Computed values

Compound  Symmetry  Method  Result
Ti2CrPd9 intermetallic  P4/mmm  r2SCAN  Vzz at the Ti nucleus -0.17 ×10²¹ V/m²; quadrupole asymmetry parameter for titanium 0.00; magnitude of the Ti quadrupole coupling constant 1.04 MHz; highest Ti NQR frequency 0.222 MHz; Vzz at the Cr nucleus -1.21 ×10²¹ V/m²; quadrupole asymmetry parameter for chromium 0.00
TlGeSbSe3  P21/m  r2SCAN+rVV10  Vzz at the Sb nucleus -3.06 ×10²¹ V/m²; quadrupole asymmetry parameter for antimony 0.77; magnitude of the Sb quadrupole coupling constant 40.2 MHz; highest Sb NQR frequency 11.0 MHz